Simulation summary

compound & symmetry & functional & remark & result \\
\hline
Be4Al3B4 & I4/mmm, No. 139 & GGA-PBEsol & - & magnetic moment 0.00 μB/formula unit \\
LiB2PN4 & I-42m & r²SCAN & - & total magnetic moment 0.00 μB per formula unit \\
C18H19I2FeN6O3S2 & Cc, No. 9 & HSE & another spin order may be lower & magnetic moment 5.00 μB/formula unit \\
LiMnAs & P4/nmm & GGA-PBEsol & not the ground state & magnetic moment 1.56 μB/formula unit \\
TiSiOF6 & P21/c & r²SCAN+rVV10 & - & total spin moment 0.00 μB/formula unit \\
CoPt2Fe & Pmmm, No. 47 & GGA-PBE & another spin order may be lower & net magnetisation 5.63 μB per formula unit \\
La4RhO7 & C2/m & r²SCAN & - & net moment per formula unit 1.00 μB \\
MnPt5 & C2/m & r²SCAN+rVV10 & not the ground state & total magnetic moment 4.65 μB per formula unit \\
LaGdO2 & I4_1/amd, No. 141 & r²SCAN & - & total spin moment per formula unit 0.00 μB \\
BaCuFeO3 & Pc, No. 7 & r²SCAN+U & - & total spin moment 0.00 μB per formula unit \\
dinickel boride & Fm-3m, No. 225 & r²SCAN & - & magnetic moment 0.00 μB per formula unit \\
HfRu3N4 & Pm-3m, No. 221 & SOGGA & another spin order may be lower & total magnetic moment per formula unit 2.30 μB \\